hexagonal cadmium monosulfide
functional: DFT-PBE
unit cell volume: 105.0 Å³
number of atoms in the cell: 4

Re9C2N [P-62m]
functional: DFT-HSE06
unit cell volume: 145.5 Å³
number of atoms in the cell: 12
volume per atom: 12.13 Å³

rock-salt InN [Fm-3m]
functional: HISS
unit cell volume (Z = 4): 97.63 Å³

ordered Hf0.125Zr0.875 [Immm]
functional: DFT-r2SCAN
unit cell volume (16 atoms): 369.8 Å³

Pt2ScY [Fm-3m]
functional: PET-OMat-S (machine-learned potential)
unit cell volume (Z = 4): 316.5 Å³

BeMg2Si3N6 [Pna21]
functional: DFT-r2SCAN
unit cell volume: 471.4 Å³
number of formula units Z: 4

CrTeI [F-43m]
functional: r2SCAN+rVV10
unit cell volume: 1430 Å³
number of formula units Z: 16

perovskite calcium hafnium sulfide
functional: DFT-HSE06
unit cell volume (20 atoms): 438.3 Å³

Ba4H4At3Cl [I4mm]
functional: PET-MAD-S 1.6 (machine-learned potential)
unit cell volume: 733.7 Å³
number of formula units Z: 2

corundum-type gallium sesquioxide
functional: DFT-PBE
unit cell volume (hexagonal axes, Z = 6): 301.8 Å³

Ga2Mg2S5 [P-3m1]
functional: r2SCAN+rVV10
unit cell volume: 179.5 Å³
number of formula units Z: 1

RbInBiH [R3m]
functional: PET-OMAD-S (machine-learned potential)
unit cell volume (hexagonal axes, 12 atoms): 375.2 Å³